Simulation summary

Calculations on tetragonal Nb<sub>3</sub>Si<sub>2</sub> (P4/mbm) ((100) plane strained biaxially by +0.8%) with WC yield a near-Fermi-level density of states (DOS, window half-width ≈ 0.2 eV) of 0.693 states/eV per atom.